DFT results

| formula | symmetry | case | theory | remark | result |
|---|---|---|---|---|---|
| CsN2H6Se | Cmcm, no. 63 | - | HSE06 | - | calculated band gap 0.00 eV |
| sodium protactinium oxide (Na3PaO4) | Fmmm, no. 69 | - | r²SCAN | - | shear modulus 47.2 GPa; Young's modulus 116 GPa; Poisson ratio 0.23; density 5.59 g/cm³; hydrostatic bulk modulus 66.6 GPa; universal anisotropy index 0.50 |
| SrGa2B2N | I4/mmm | at 5 GPa | GGA-PBEsol | without LO-TO splitting | highest zone-center phonon frequency 1348 cm-1 |
| CuUSn2S5 | Cmc21 | - | r2SCAN+rVV10 | - | energy above hull 64 meV/atom; cohesive energy 4.48 eV/atom; density 5.52 g/cm³; formation energy with spin-orbit coupling -0.879 eV/atom |
| C8H12O2 | P21/c, no. 14 | - | r2SCAN+rVV10 shifted to the HSE06 gap | - | onset of direct absorption at 1 per μm 6.86 eV; calculated onset above band gap 0.98 eV; onset of direct absorption at 10 per μm 8.34 eV; direct absorption at 589 nm 0.00 per μm; efficiency of an ideal solar cell 0.5 μm thick by direct absorption 0.0 % |
| zirconium titanium carbide (ZrTi2C3) | P-3m1, no. 164 | - | r²SCAN | - | density 5.55 g/cm³; energy above competing phases 61 meV/atom; cohesive energy 7.24 eV/atom; states at Fermi level 0.13 per eV per atom |
| WSe2(0001) [P63/mmc] grown on RbBr(100) [Fm-3m] | - | - | r2SCAN+rVV10 | - | work of separation 0.223 J/m²; shortest distance across 3.61 Å; interface dipole 0.215 eV |
| K2TeS4 | P1 | - | r2SCAN+rVV10 | - | density 2.59 g/cm³; energy above competing phases 122 meV/atom; cohesive energy 3.02 eV/atom |
| Ag2GeTe3 | Cc, no. 9 | (11-1) face, top layer Ag, then Ag and Te and, on the other side, top layer Te, then Te and AgGe | r2SCAN+rVV10 | - | mean surface energy 0.41 J/m²; mean tensile surface stress averaged over directions 0.1 N/m |
| cubic NbBaO3 | - | (110) face | r2SCAN+rVV10 | - | surface energy 1.76 J/m2 |
| Ni2Ir intermetallic | Immm, no. 71 | - | r²SCAN | - | mean Bader basin volume (Ni) 10.1 Å³; mean Bader basin volume (Ir) 15.8 Å³ |
| potassium thallium gallium fluoride (K2TlGa3F12) | R-3m, no. 166 | - | r²SCAN | - | formation energy -2.87 eV/atom |
| paraguanajuatite (Bi2Se3) | - | hydrogen interstitial defect, at the allowed chemical potentials that minimize its formation energy | r2SCAN+rVV10 with HSE06 band edges | - | formation energy with Fermi level in mid gap 1.12 eV |
| AgRb2BrCl6 | I4/mmm, no. 139 | - | r2SCAN+rVV10 | - | distance to the next valence band 1.21 eV |
| NbCo6Ag5 intermetallic | Cmmm, no. 65 | - | SevenNet-l3i5 (machine-learned potential) | without LO-TO splitting | highest zone-center phonon frequency 228 cm-1 |
| ScRuAuZn intermetallic | Pmmm, no. 47 | - | r²SCAN | - | nearest neighbours (Au–Zn) 2.71 Å; nearest neighbours (Sc–Ru) 2.71 Å |
| Cu3Ag intermetallic | Cmmm, no. 65 | - | r²SCAN | - | formation energy 0.10 eV/atom |
| Sc2Cu2STe3 | C2, no. 5 | - | MACE-MPA-0 (machine-learned potential) | - | lowest optical phonon at the zone centre (negative if imaginary) 52.83 cm⁻¹ |
| calcium manganese sulfide (Ca2MnS3) | P-3m1, no. 164 | - | MACE-MPA-0 (machine-learned potential) | not the ground state | shear modulus (Hill average) 35.43 GPa; Young's modulus (Hill average) 89.81 GPa; elastic constant C11 109.7 GPa; elastic constant C12 43.28 GPa; elastic constant C13 40.51 GPa; elastic constant C33 111.0 GPa |
| Tb2ErTm3 | C2/c | neutral Tm vacancy, site 4e at 0 0.87 0.25, Tm-rich | r²SCAN | - | change of net moment without 4f moments 0.6 μB |
| titanium tin oxide (TiSnO3) | P21/m, no. 11 | fluorine-for-oxygen substitution, Wyck. 2e, frac. coords 0.81 0.25 0.33, defect's lowest-energy growth limit | r2SCAN+rVV10 with HSE06 band edges | - | formation energy with Fermi level in mid gap 0.17 eV |
| Zr3NbV8 intermetallic | R3m, no. 160 | - | r²SCAN | - | formation energy 0.05 eV/atom |
| zinc beryllium telluride (ZnBeTe2) | Pmn21, no. 31 | - | r2SCAN+rVV10 shifted to the HSE06 gap | - | refractive index at long wavelengths 2.66; electronic permittivity 7.09; refractive index at 589 nm 2.85; birefringence at long wavelengths 0.036; birefringence at 589 nm 0.042; onset of direct absorption at 1 per μm 3.17 eV |
| thorium vanadium boride (ThVB4) | Cmmm, no. 65 | - | r²SCAN | - | volume 11.0 Å³/atom |
| WRu2In intermetallic | P4/mmm, no. 123 | - | PET-OMat-S (machine-learned potential) | - | bulk modulus 180 GPa |
| manganese protactinium bromide (MnPaBr6) | R-3, no. 148 | - | r2SCAN+U+rVV10 | - | nearest neighbours (Mn–Br) 2.69 Å; nearest neighbours (Pa–Br) 2.81 Å |
| In4N2PAs | Pm, no. 6 | sheared by +6.75% between the [010] and [001] axes | GGA-PBEsol | - | density of states within about 0.2 eV of the Fermi level 0.145 states/eV per atom; energy relative to the unstrained cell 8.491 meV/atom; shear stress 1.860 GPa |
| 1T-NbSe2 | P-3m1 | - | LDA | without LO-TO splitting | highest zone-center phonon frequency 314 cm-1 |
| yttrium indium aluminum carbide (Y2InAlC) | P4/mmm, no. 123 | - | r²SCAN | - | reflectance (450 nm) 56 %; reflectance (550 nm) 54 %; reflectance (633 nm) 58 %; reflectance (650 nm) 57 % |
| AlAs0.75P0.25/In0.5625Ga0.4375P heterojunction, (001) orientation, at the in-plane lattice constant of In0.5625Ga0.4375P | - | - | HSE06 + spin-orbit coupling | - | electron barrier from the first layer into the second 0.085 eV; hole barrier from the first layer into the second -0.148 eV; calculated first layer's gap 1.880 eV; calculated second layer's gap 1.816 eV |
| magnesium cobalt silicide (MgCoSi2) | Cmcm, no. 63 | - | r²SCAN | - | formation energy -0.29 eV/atom |
| Y2RhPt intermetallic | Amm2, no. 38 | - | r²SCAN | - | states at Fermi level with spin-orbit coupling 0.51 per eV per atom; cohesive energy with spin-orbit coupling 5.71 eV/atom |